DFT results

- ordered PdGe0.5Si0.5 in Pmc2_1, No. 26: r2SCAN Pd 4d projected DOS at the Fermi level (states/eV per Pd atom) 0.16, Ge 4s projected DOS at the Fermi level (states/eV per Ge atom) 0.074, Ge 4p projected DOS at the Fermi level (states/eV per Ge atom) 0.23, Si 3p projected DOS at the Fermi level (states/eV per Si atom) 0.25
- Ga2Ir3Zn in P4/mmm, No. 123: r2SCAN Ir 5d projected DOS at the Fermi level (states/eV per Ir atom) 0.23, Zn 3d projected DOS at the Fermi level (states/eV per Zn atom) 0.013, Ga 4s projected DOS at the Fermi level (states/eV per Ga atom) 0.009, Ga 4p projected DOS at the Fermi level (states/eV per Ga atom) 0.071
- NiSe2Y3 in Immm, No. 71: r2SCAN Y 4d projected DOS at the Fermi level (states/eV per Y atom) 0.66, Ni 3d projected DOS at the Fermi level (states/eV per Ni atom) 0.19, Se 4p projected DOS at the Fermi level (states/eV per Se atom) 0.060
- Y5Sb4 in P63/mcm: r²SCAN+rVV10 Y 4d projected DOS at the Fermi level (states/eV per Y atom) 1.08, Sb 5s projected DOS at the Fermi level (states/eV per Sb atom) 0.010, Sb 5p projected DOS at the Fermi level (states/eV per Sb atom) 0.13
- Au3CaGa2 in P6_3/mmc, No. 194: r2SCAN Ca 3d projected DOS at the Fermi level (states/eV per Ca atom) 0.28, Au 5d projected DOS at the Fermi level (states/eV per Au atom) 0.080, Ga 4s projected DOS at the Fermi level (states/eV per Ga atom) 0.070, Ga 4p projected DOS at the Fermi level (states/eV per Ga atom) 0.37
- AsCuHfSi in P4/nmm, No. 129: r2SCAN Hf 5d projected DOS at the Fermi level (states/eV per Hf atom) 0.26, Cu 3d projected DOS at the Fermi level (states/eV per Cu atom) 0.037, Si 3p projected DOS at the Fermi level (states/eV per Si atom) 0.14, As 4s projected DOS at the Fermi level (states/eV per As atom) 0.004, As 4p projected DOS at the Fermi level (states/eV per As atom) 0.095
- 2H-NbSe2: r²SCAN+rVV10 Nb 4d projected DOS at the Fermi level (states/eV per Nb atom) 0.74, Se 4p projected DOS at the Fermi level (states/eV per Se atom) 0.10
- Fe3Nb2Si in P6_3/mmc, No. 194: r2SCAN Nb 4d projected DOS at the Fermi level (states/eV per Nb atom) 1.27, Fe 3d projected DOS at the Fermi level (states/eV per Fe atom) 0.81, Si 3p projected DOS at the Fermi level (states/eV per Si atom) 0.17
- ordered Fe3Ga0.5Al0.5 in Cmmm, No. 65: r2SCAN Fe 3d projected DOS at the Fermi level (states/eV per Fe atom) 0.39, Ga 4s projected DOS at the Fermi level (states/eV per Ga atom) 0.027, Ga 4p projected DOS at the Fermi level (states/eV per Ga atom) 0.28, Al 3p projected DOS at the Fermi level (states/eV per Al atom) 0.28
- D019 Co3Mo in P6_3/mmc, No. 194: r2SCAN Mo 4d projected DOS at the Fermi level (states/eV per Mo atom) 0.43, Co 3d projected DOS at the Fermi level (states/eV per Co atom) 0.70
- Mn4MoZn in F-43m, No. 216: r2SCAN Mo 4d projected DOS at the Fermi level (states/eV per Mo atom) 0.87, Mn 3d projected DOS at the Fermi level (states/eV per Mn atom) 0.76, Zn 3d projected DOS at the Fermi level (states/eV per Zn atom) 0.016
- B6CoMg2 in Pbam, No. 55: r2SCAN Co 3d projected DOS at the Fermi level (states/eV per Co atom) 0.52, B 2p projected DOS at the Fermi level (states/eV per B atom) 0.15
- CrGa2MnRu4 in P4/mmm, No. 123: r2SCAN Cr 3d projected DOS at the Fermi level (states/eV per Cr atom) 1.47, Mn 3d projected DOS at the Fermi level (states/eV per Mn atom) 0.23, Ru 4d projected DOS at the Fermi level (states/eV per Ru atom) 0.92, Ga 4s projected DOS at the Fermi level (states/eV per Ga atom) 0.028, Ga 4p projected DOS at the Fermi level (states/eV per Ga atom) 0.16
- HoFe2B2 in I4/mmm: r2SCAN Ho 5d projected DOS at the Fermi level (states/eV per Ho atom) 0.29, Fe 3d projected DOS at the Fermi level (states/eV per Fe atom) 0.36, B 2p projected DOS at the Fermi level (states/eV per B atom) 0.16
- Ir2LaP2 in I4/mmm, No. 139: r2SCAN La 5d projected DOS at the Fermi level (states/eV per La atom) 0.33, La 4f projected DOS at the Fermi level (states/eV per La atom) 0.089, Ir 5d projected DOS at the Fermi level (states/eV per Ir atom) 0.35, P 3p projected DOS at the Fermi level (states/eV per P atom) 0.19
- Zr2Au in I4/mmm: r2SCAN Zr 4d projected DOS at the Fermi level (states/eV per Zr atom) 0.36, Au 5d projected DOS at the Fermi level (states/eV per Au atom) 0.046
- La6Mg23Sb in Fm-3m: r2SCAN La 5d projected DOS at the Fermi level (states/eV per La atom) 1.47, La 4f projected DOS at the Fermi level (states/eV per La atom) 0.099, Sb 5s projected DOS at the Fermi level (states/eV per Sb atom) 0.010, Sb 5p projected DOS at the Fermi level (states/eV per Sb atom) 0.059
- AlGa2Pt in Cmcm, No. 63: r2SCAN Pt 5d projected DOS at the Fermi level (states/eV per Pt atom) 0.14, Ga 4s projected DOS at the Fermi level (states/eV per Ga atom) 0.043, Ga 4p projected DOS at the Fermi level (states/eV per Ga atom) 0.23, Al 3p projected DOS at the Fermi level (states/eV per Al atom) 0.18
- CaSc2Zn9 in R-3m, No. 166: r2SCAN Ca 3d projected DOS at the Fermi level (states/eV per Ca atom) 0.50, Sc 3d projected DOS at the Fermi level (states/eV per Sc atom) 1.53, Zn 3d projected DOS at the Fermi level (states/eV per Zn atom) 0.011
- Au4CuTi in Pmmm, No. 47: r2SCAN Ti 3d projected DOS at the Fermi level (states/eV per Ti atom) 1.57, Cu 3d projected DOS at the Fermi level (states/eV per Cu atom) 0.14, Au 5d projected DOS at the Fermi level (states/eV per Au atom) 0.095
- CuO6RuSr2 in I4/m, No. 87: r²SCAN+U Sr 4d projected DOS at the Fermi level (states/eV per Sr atom) 0.071, Cu 3d projected DOS at the Fermi level (states/eV per Cu atom) 0.10, Ru 4d projected DOS at the Fermi level (states/eV per Ru atom) 1.73, O 2p projected DOS at the Fermi level (states/eV per O atom) 0.44
- Sr4Cu2Fe3O8Se2 in I4/mmm: r2SCAN Sr 4d projected DOS at the Fermi level (states/eV per Sr atom) 0.015, Cu 3d projected DOS at the Fermi level (states/eV per Cu atom) 0.42, Fe 3d projected DOS at the Fermi level (states/eV per Fe atom) 0.063, O 2p projected DOS at the Fermi level (states/eV per O atom) 0.023, Se 4p projected DOS at the Fermi level (states/eV per Se atom) 0.56
- Y3Ag in Immm: r2SCAN Y 4d projected DOS at the Fermi level (states/eV per Y atom) 1.34, Ag 4d projected DOS at the Fermi level (states/eV per Ag atom) 0.13
- AlGeZr2 in P2_1/m, No. 11: r2SCAN Zr 4d projected DOS at the Fermi level (states/eV per Zr atom) 0.76, Al 3p projected DOS at the Fermi level (states/eV per Al atom) 0.11, Ge 4s projected DOS at the Fermi level (states/eV per Ge atom) 0.004, Ge 4p projected DOS at the Fermi level (states/eV per Ge atom) 0.058
- MnNiP in P2_1/m, No. 11: r2SCAN Mn 3d projected DOS at the Fermi level (states/eV per Mn atom) 0.43, Ni 3d projected DOS at the Fermi level (states/eV per Ni atom) 0.36, P 3p projected DOS at the Fermi level (states/eV per P atom) 0.21
- ScPd2Au2 in C2/m: r2SCAN Sc 3d projected DOS at the Fermi level (states/eV per Sc atom) 0.75, Pd 4d projected DOS at the Fermi level (states/eV per Pd atom) 0.24, Au 5d projected DOS at the Fermi level (states/eV per Au atom) 0.085
- epsilon-Cu3Sn in Pmmn: r2SCAN Cu 3d projected DOS at the Fermi level (states/eV per Cu atom) 0.087, Sn 5s projected DOS at the Fermi level (states/eV per Sn atom) 0.069, Sn 5p projected DOS at the Fermi level (states/eV per Sn atom) 0.43
- Hf3N2 in R3m, No. 160: r2SCAN Hf 5d projected DOS at the Fermi level (states/eV per Hf atom) 0.63, N 2p projected DOS at the Fermi level (states/eV per N atom) 0.16
- MgNiRhGa in F-43m: r2SCAN Ni 3d projected DOS at the Fermi level (states/eV per Ni atom) 0.70, Rh 4d projected DOS at the Fermi level (states/eV per Rh atom) 0.54, Ga 4s projected DOS at the Fermi level (states/eV per Ga atom) 0.029, Ga 4p projected DOS at the Fermi level (states/eV per Ga atom) 0.39
- AlC2PTa4 in P-6m2, No. 187: r2SCAN Ta 5d projected DOS at the Fermi level (states/eV per Ta atom) 0.53, Al 3p projected DOS at the Fermi level (states/eV per Al atom) 0.15, C 2p projected DOS at the Fermi level (states/eV per C atom) 0.10, P 3p projected DOS at the Fermi level (states/eV per P atom) 0.098
- Ga2TiZr2 in Immm, No. 71: r2SCAN Zr 4d projected DOS at the Fermi level (states/eV per Zr atom) 0.74, Ti 3d projected DOS at the Fermi level (states/eV per Ti atom) 1.00, Ga 4s projected DOS at the Fermi level (states/eV per Ga atom) 0.014, Ga 4p projected DOS at the Fermi level (states/eV per Ga atom) 0.20
- As2La4SSb in Imma, No. 74: r²SCAN+rVV10 La 5d projected DOS at the Fermi level (states/eV per La atom) 0.43, La 4f projected DOS at the Fermi level (states/eV per La atom) 0.064, Sb 5s projected DOS at the Fermi level (states/eV per Sb atom) 0.001, Sb 5p projected DOS at the Fermi level (states/eV per Sb atom) 0.095, As 4s projected DOS at the Fermi level (states/eV per As atom) 0.001, As 4p projected DOS at the Fermi level (states/eV per As atom) 0.064